C9H14EuN3O10S3 (P-1, triclinic) / r²SCAN+rVV10 / d_NN(H–O): 0.97 Å / d_NN(H–C): 1.09 Å / d_NN(C–O): 1.25 Å / d_NN(N–C): 1.33 Å / d_NN(C–S): 1.74 Å / d_NN(Eu–O): 2.34 Å
CaRh2GaSn (P4/nmm) / r2SCAN / reflectance at 450 nm: 54 % / reflectance at 550 nm: 58 % / reflectance at 633 nm: 54 % / reflectance at 650 nm: 54 %
amorphous Ca0.9Pr0.1O1.05 on GaN / dielectric-dependent PBE0 (remark: a learned potential made the glass; 4f levels left out) / theoretical gate dielectric bandgap: 4.782 eV
TeSe (P1, triclinic) / the RPA on formation and cohesion (on r²SCAN's orbitals) / atomisation energy per atom within the random phase approximation (RPA): 2.30 eV/atom / formation energy E_f at the RPA level: -0.01 eV/atom
Mn3TeO6 (R-3), (11-20) surface / r²SCAN+U (remark: perhaps lowered by a distortion) / surface energy γ: 0.97 J m⁻²
Hf3Cu2 (I4/mmm, tetragonal), at 4 GPa / r2SCAN / D(E) averaged from about 0.2 eV below to about 0.2 eV above E_F: 0.683 states/eV per atom
ZnV2O6 (Pbcn), at 300 K / r2SCAN / lattice thermal conductivity: 3.2 W/(m·K) / k_L (no isotope scattering): 3.2 W/(m·K) / lattice thermal conductivity of a polycrystal with 100 nm grains: 2.7 W/(m·K) / phononic thermal diffusivity: 1.0 mm²/s / constant-volume volumetric heat capacity ρc_v: 3.02 MJ/(m³ K) / specific-heat-weighted anharmonic phonon linewidth in percent of frequency: 2.9
Ba2LaCu3O6 (P4/mmm) / r²SCAN+U / d_NN(Cu–O): 1.81 Å / d_NN(La–O): 2.52 Å / d_NN(Ba–O): 2.81 Å
Hf4RhIn (P4/mmm) / r²SCAN+D3(BJ) / volume: 20.1 Å³/atom
zircon-type terbium phosphate / r2SCAN / gravimetric heat capacity at constant volume (298 K): 0.390 J/(g K)
PtRh3Se8 (C2/m, monoclinic) / r²SCAN+rVV10 / d_NN(Rh–Se): 2.47 Å / d_NN(Pt–Se): 2.50 Å
Ba2VO2F5 (P-1) / r2SCAN / theoretical direct band gap: 3.71 eV
InGa3As4 (P-43m, cubic), Sn_In, optimal growth conditions for forming the defect / r²SCAN+rVV10 with HSE06 band edges (remark: further charges may be stable) / E_form at the VBM (q = +1): -0.56 eV / E_form at the VBM (q = 0): 0.43 eV
KAgC2 (110) (P4/mmm, tetragonal), 14.9-Å-thick slab / PBEsol / VBM depth below vacuum: 5.22 eV
CaCuSb (P-6m2, hexagonal) / r2SCAN / d_NN(Cu–Sb): 2.55 Å / d_NN(Ca–Sb): 3.27 Å / d_NN(Ca–Cu): 3.28 Å
Pb2CaAsBr2Cl (P4/mmm, tetragonal) / HSE06 (remark: doubtful) / frequency of the lowest Γ-point optical mode (negative values denote imaginary frequencies): -84.98 cm^-1